DFT results

1. CoNi₃ [No. 139]: SevenNet-0 (machine-learned potential) cell volume 174.2 Å³, number of formula units Z 4, volume per atom 10.88 Å³
2. lead zinc tungstate (Pb₂ZnWO₆) [No. 8]: r2SCAN+rVV10 cell volume 270.6 Å³, number of atoms in the cell 20, volume per atom 13.53 Å³
3. NaLi₆Ni₂N₃ [No. 164]: r²SCAN cell volume (12 atoms) 138.7 Å³
4. SnGePb3 [R3m]: LDA cell volume (hexagonal axes, Z = 6) 995.9 Å³
5. silver beta-alumina (AgAl₁₁O₁₇): r²SCAN cell volume (Z = 2) 611.9 Å³
6. CdZnSSe [R3m]: PET-OMAD-S+D3(BJ) (machine-learned potential) cell volume (hexagonal axes) 273.7 Å³, number of formula units Z 3, volume per atom 22.81 Å³
7. CaCl2-type CaBr2 [Pnnm]: PBE+D3 cell volume 191.8 Å³, number of formula units Z 2
8. Y₃NiPt₈ [No. 8]: r²SCAN cell volume 434.6 Å³, number of atoms in the cell 24